[r²SCAN+rVV10] AgIrBr4 in C2/m, #12: unit-cell volume = 305.0 Å³, number of formula units Z = 2
[r²SCAN+rVV10] CsInF3 in Fm-3m, #225: cell volume (Z = 8) = 808.0 Å³
[r²SCAN] full-Heusler ScPt2Sn: cell volume (16 atoms) = 283.7 Å³
[PBE] Cu4Mn2SiGeS8 in Pm, #6: unit cell volume (16 atoms) = 304.6 Å³
[r²SCAN+rVV10] Ni2SbTe2 in R3m, #160: unit cell volume (hexagonal axes) = 319.6 Å³, number of atoms in the cell = 15, volume per atom = 21.31 Å³
[rev-vdW-DF2] CdZnSeTe in Pmm2, #25: volume of the unit cell = 117.6 Å³, number of formula units Z = 1
[MACE-MPA-0 (machine-learned potential)] CaSr3Ni in Fmm2: unit cell volume = 850.1 Å³, number of formula units Z = 4
[MACE-MPA-0 (machine-learned potential)] Mg3Zn5O8 in Amm2, #38: unit cell volume = 412.0 Å³, number of atoms in the cell = 32
[MACE-MPA-0 (a learned potential that was trained on PBE), at its own relaxed structure and not DFT's] zinc-blende InP: conventional cell volume = 213.8 Å³, number of formula units Z = 4
[r²SCAN] NaAgCl2 in P3m1, #156: unit cell volume (12 atoms) = 258.7 Å³, volume per atom = 21.56 Å³
[r²SCAN] CuTi7(CO3)16 in P-1: volume of the conventional unit cell = 826.6 Å³, number of atoms in the cell = 72
[GFN1-xTB (tight binding)] zinc-blende GaAs in F-43m: cell volume V = 192.7 Å³, number of formula units Z = 4